Simulation summary

[r2SCAN+SOC] Ag2S3 [Fdd2], conduction-band electrons (remark: The undoped crystal's own electrons and holes change the coefficient by 10 μV/K or more up to 10¹⁸ per cm³ at 900 K, and the second set's often at heavier doping and lower temperature too. Those values hang on the gap, and on giving electrons and holes the same relaxation time. r2SCAN usually makes a gap too narrow. HSE06 gives these bands a gap of 1.71 eV): highest power factor over relaxation time (with a coefficient of at least 100 microvolt per K, 300 K) = 11 ×10¹⁰ W/(m K² s)
[r2SCAN shifted to the HSE06 gap] As2O8SnSr [P-3]: onset of direct absorption at 1 per μm = 4.94 eV, theoretical onset above band gap = 0.36 eV, onset of direct absorption at 10 per μm = 5.99 eV, direct absorption at 589 nm = 0.00 per μm, efficiency of an ideal solar cell 0.5 μm thick by direct absorption = 0.0 %
[r2SCAN+U] Ca5Mn4O9 [Cm]: mean phonon frequency (Ca) = 255 cm-1, mean phonon frequency (Mn) = 167 cm-1, mean phonon frequency (O) = 350 cm-1
[r2SCAN] F20In3NO2RbSc3 [P-1]: volume = 15.3 Å³/atom
[r2SCAN] Eu2Ge4K4O16U [P-1]: bulk over shear modulus = 1.95, longitudinal sound speed = 4.88 km/s, transverse sound speed = 2.69 km/s, mean sound speed = 3.00 km/s, Debye temperature = 352 K, minimum lattice thermal conductivity = 0.89 W/(m K)
[r2SCAN+rVV10] Ba3Bi2Se6 [C2/m]: mean Bader charge (Ba) = 1.44 e, mean Bader charge (Bi) = 1.15 e, mean Bader charge (Se) = -1.10 e
[r2SCAN+rVV10] glassy Zr–Sc–O–N (34.1 at.% Zr, 5.1 at.% Sc, 31 at.% O and 29.8 at.% N) (remark: a learned potential made the glass): harmonic heat capacity (100 K) = 0.172 J/(g K), harmonic heat capacity (150 K) = 0.271 J/(g K), harmonic heat capacity (200 K) = 0.347 J/(g K), harmonic heat capacity (250 K) = 0.404 J/(g K), harmonic heat capacity (300 K) = 0.444 J/(g K), harmonic heat capacity (400 K) = 0.496 J/(g K)
[r2SCAN+rVV10] LaYS3 [P21/m]: field gradient Vzz (La) = 7.61 ×10²¹ V/m², field gradient's asymmetry (La) = 0.82, quadrupole coupling size (La) = 37.9 MHz, highest NQR line (La) = 7.54 MHz, field gradient Vzz (Y) = -3.74 ×10²¹ V/m², field gradient's asymmetry (Y) = 0.83
[r2SCAN] Ag3P11 [Cm], T = 600 K: cubic forces at classical thermal displacements percent of harmonic = 25, four phonon percent of heat carrying phonons scattering = 14, tunnelling percent of conductivity = 18
[r2SCAN] BRe3 [R-3c]: bulk modulus = 359 GPa [experimental value: BRe3 (Cmcm): bulk modulus 409 GPa (high-pressure X-ray diffraction)]
[r2SCAN] MnAmS3 [Pnma]: resistivity times mean free path along worst axis = 63.2 ×10⁻¹⁶ Ω m², spin polarisation of current = 100 %
[HSE06] cubic yttrium oxide [Ia-3], boron replacing oxygen (B_O) (remark: further charges may be stable): transition level above valence band (-1/-3) = 5.37 eV, transition level below conduction band (-1/-3) = 0.28 eV
[r2SCAN] Hf5ZrC4 [C2/m]: absorption of a small sphere in water (400 to 700 nm) = 17 μm²/μm³, absorption of a small sphere in water (700 to 1350 nm) = 6.4 μm²/μm³
[HSE06] As2CsSe3 [Pnma], hydrogen interstitial defect (H_i): transition level above valence band (+1/-1) = 1.05 eV, transition level below conduction band (+1/-1) = 1.03 eV
[r2SCAN] GaInS3 [P61], T = 600 K: frequency below which heat is carried in 100 nm grains (50%) = 33 cm-1, frequency below which heat is carried in 100 nm grains (90%) = 68 cm-1
[r2SCAN] BaNbO2N [P4mm], at 600 K: lattice thermal conductivity (a) = 5.6 W/(m K), lattice thermal conductivity (b) = 5.6 W/(m K), lattice thermal conductivity (c) = 4.0 W/(m K)
[HSE06] Cu3Nb2Ni3Ru3Ta [P-1]: theoretical band gap = 0.00 eV
[r2SCAN] B3Be3F4LiO9Sr3 [R3m] (remark: signs depend on the cell's orientation): second-harmonic coefficient (d22) = 1.12 pm/V, second-harmonic coefficient (d33) = 0.46 pm/V, second-harmonic coefficient (d31) = -0.04 pm/V
[r2SCAN] LaLu0.875Sc0.125O3 [Pnma], random alloy: mean nearest neighbour distances (Lu–O) = 2.21 Å, mean nearest neighbour distances (Sc–O) = 2.14 Å
[r2SCAN+rVV10] half-Heusler NiSbV, (311) surface plane: surface energy = 1.50 J/m2
[r2SCAN+rVV10] C18H16N2 [P-1]: bulk modulus = 14 GPa
[r2SCAN+rVV10] monoclinic GeP [C2/m], at 600 K: median speed (heat carriers along the best direction) = 2.2 km/s, median lifetime (heat carriers along the best direction) = 16 ps
[r2SCAN] WCo3Al2 [P4/mmm]: formation energy = -0.31 eV/atom
[PBEsol] trirutile-type magnesium tantalate, +3% biaxial strain parallel to (001), zero out-of-plane strain: energy relative to the unstrained cell = 24.26 meV/atom, mean in-plane stress, positive in tension = 10.57 GPa